First-principles data

Compound	Symmetry	System	Functional	Remark	Result
wurtzite GaN	P63mc	Li_Ga–Be_i pair	r2SCAN	Li_Ga–Be_i(0) can rearrange into a lower defect; Li_Ga–Be_i(0) is lower with its parts further apart; Li_Ga–Be_i can rearrange into a lower defect	pairing energy for (Li_Ga-Be_i)^0 formed from Li_Ga^2- + Be_i^2+ (> 0 is attractive) 3.65 eV
ferroelectric orthorhombic HfO2	-	Al_Hf–Si_Hf pair	HSE06	the host may rearrange around Al_Hf–Si_Hf(+2); the host may rearrange around Al_Hf(+1)	pairing energy for Fermi level at the host's own trapped hole's level (> 0 is attractive) 0.72 eV
monoclinic ZrO2	P21/c	Sr on Zr's site next to Ti on Zr's site	r2SCAN	the host may rearrange around Sr_Zr–Ti_Zr(0); the host may rearrange around Sr_Zr(0)	pairing energy for (Sr_Zr-Ti_Zr)^0 formed from Sr_Zr^0 + Ti_Zr^0 (> 0 is attractive) 0.74 eV